## Mg2BO3F [Pnma], V_O, Wyckoff 4c, x = 0.03, y = 0.25, z = 0.86
r2SCAN with HSE06 band edges results
remark: further charges may be stable
emission width at 300 K (hole capture at charge 0): 0.96 eV

## Sr2InNbO6 [P21/c], Sn on In's site
r2SCAN with HSE06 band edges results
emission width at 300 K (hole capture at charge 0): 0.64 eV

## Ti2In2O7 [C2/m], Co_In
r2SCAN with HSE06 band edges results
remark: further charges may be stable
emission width at 300 K (hole capture at charge -1): 0.57 eV

## barium cadmium tantalate [P-3m1], Ta_Cd
r2SCAN with HSE06 band edges results
remark: further charges may be stable
emission width at 300 K (hole capture at charge +2): 0.67 eV

## CuAu-ordered InAlAs2 [P-4m2], As vacancy
r2SCAN+rVV10 with HSE06 band edges results
remark: further charges may be stable
emission width at 300 K (hole capture at charge -1): 0.43 eV

## ZrMg6O8 [Fm-3m], Co_Zr
r2SCAN with HSE06 band edges results
remark: The perfect crystal gains by a distortion that a defect or a carrier set off in another calculation, so it is probably unstable at 0 K, and these numbers are for the undistorted form; Its formation energy is below zero at every Fermi level, so either the crystal takes up this defect in bulk, or a competing phase that would limit it isn't listed
emission width at 300 K (electron capture at charge 0): 0.64 eV

## dilithium peroxide [C2/m], N_O
r2SCAN with HSE06 band edges results
emission width at 300 K (hole capture at charge -1): 0.89 eV

## ferroelectric lithium metaniobate, Ru_Nb
r2SCAN with HSE06 band edges results
emission width at 300 K (hole capture at charge -1): 0.62 eV

## PtP2S6 [C2], Cl on S's site, site 4c at 0.24 -0.0 0.76
r2SCAN+rVV10 with HSE06 band edges results
emission width at 300 K (electron capture at charge +1): 0.38 eV

## RuVAs [F-43m], C_As
r2SCAN with HSE06 band edges results
remark: further charges may be stable
emission width at 300 K (electron capture at charge 0): 0.31 eV

## cadmium pyroborate [P-1], Ge_B, Wyckoff position 2i (0.33, 0.33, 0.66)
r2SCAN with HSE06 band edges results
emission width at 300 K (hole capture at charge -1): 0.68 eV

## Y2Si2O7 [P21/m], Al on Si's site, site 2e at 0.15 0.25 0.57
r2SCAN with HSE06 band edges results
remark: further charges may be stable
emission width at 300 K (electron capture at charge 0): 0.74 eV

## TaSr2N3 [C2/c], N_i
r2SCAN with HSE06 band edges results
remark: further charges may be stable
emission width at 300 K (hole capture at charge -1): 0.56 eV

## Sn2BaO3 [C2/c], Sb_Sn
r2SCAN with HSE06 band edges results
remark: further charges may be stable
emission width at 300 K (hole capture at charge 0): 0.37 eV

## wurtzite beryllium monoxide, Li_i
DFT-HSE06 results
remark: further charges may be stable
emission width at 300 K (hole capture at charge 0): 1.26 eV

## rhombohedral barium metatitanate, Nb_Ti
DFT-HSE06 results
remark: further charges may be stable
emission width at 300 K (hole capture at charge 0): 0.62 eV

## ErNaO2 [C2/c], Mg_Er, Wyckoff 4e, x = 0, y = 0.31, z = 0.25
r2SCAN with HSE06 band edges results
remark: further charges may be stable
emission width at 300 K (electron capture at charge 0): 0.68 eV

## Hf3CeO8 [P-1], O_i
r2SCAN with HSE06 band edges results
emission width at 300 K (electron capture at charge -1): 0.72 eV

## tellurium(IV) oxide [C2/c], Al_Te
r2SCAN+rVV10 with HSE06 band edges results
remark: further charges may be stable
emission width at 300 K (electron capture at charge 0): 0.77 eV

## SrMg3SiN4 [I41/a], Co on Mg's site, site 16f at 0.02 0.41 0.56
r2SCAN with HSE06 band edges results
emission width at 300 K (electron capture at charge +1): 0.57 eV

## CdMgSi2P4 [I-4], V_Si, Wyckoff position 2d (0, 0.5, 0.75)
r2SCAN with HSE06 band edges results
remark: further charges may be stable
emission width at 300 K (electron capture at charge +1): 0.43 eV

## dicalcium stannate [Pbam], Ca_Sn
r2SCAN with HSE06 band edges results
emission width at 300 K (electron capture at charge -1): 0.56 eV

## InRb6P3S14 [C2/c], V_In
r2SCAN+rVV10 with HSE06 band edges results
emission width at 300 K (electron capture at charge 0): 0.55 eV

## Ga2TeS2 [Cc], V_Te
r2SCAN+rVV10 with HSE06 band edges results
remark: further charges may be stable
emission width at 300 K (hole capture at charge -2): 0.32 eV

## chalcopyrite AlGaAs2, As_Al
r2SCAN with HSE06 band edges results
remark: further charges may be stable
emission width at 300 K (electron capture at charge +1): 0.22 eV

## strontium tin oxide [Imma], Co_Sn
r2SCAN with HSE06 band edges results
remark: further charges may be stable; The perfect crystal gains by a distortion that a defect or a carrier set off in another calculation, so it is probably unstable at 0 K, and these numbers are for the undistorted form
emission width at 300 K (electron capture at charge +1): 0.52 eV

## antifluorite sodium monosulfide [Fm-3m], F_S
r2SCAN with HSE06 band edges results
emission width at 300 K (hole capture at charge 0): 0.49 eV

## B-type scandium sesquioxide, Al_Sc, Wyckoff position 4i (0.47, 0, 0.18)
r2SCAN with HSE06 band edges results
emission width at 300 K (electron capture at charge +1): 0.71 eV

## periclase (magnesium monoxide), Li_Mg
r2SCAN with HSE06 band edges results
remark: further charges may be stable
emission width at 300 K (electron capture at charge 0): 0.72 eV

## alpha-Al2O3 [R-3c], La on Al's site
r2SCAN with HSE06 band edges results
emission width at 300 K (electron capture at charge +1): 0.89 eV

## HfV2O7 [Pa-3], Mo on V's site
r2SCAN with HSE06 band edges results
remark: further charges may be stable
emission width at 300 K (hole capture at charge 0): 0.72 eV

## yttrium orthoscandate [P63cm], V_O, Wyckoff 6c, x = 0.36, y = 0, z = 0.44
r2SCAN with HSE06 band edges results
remark: further charges may be stable
emission width at 300 K (hole capture at charge +1): 0.63 eV